{"formula": "K2LiGaF6 (potassium lithium gallium fluoride)", "sg": "Fm-3m", "xc": "PET-MAD-S 1.6 (machine-learned potential)", "conventional cell volume [Å³]": 498.1, "number of formula units Z": 4}
{"formula": "Hg5Se4Te", "sg": "P3m1", "xc": "BEEF-vdW", "conventional cell volume (20 atoms) [Å³]": 665.4, "volume per atom [Å³]": 33.27}
{"formula": "InGa3P2Sb2", "sg": "Cmm2", "xc": "DFT (PBEsol)", "conventional cell volume (16 atoms) [Å³]": 407.2}
{"formula": "KBa4B3N6", "sg": "Im-3m", "xc": "DFT (r2SCAN)", "conventional cell volume [Å³]": 521.6, "number of atoms in the cell": 28}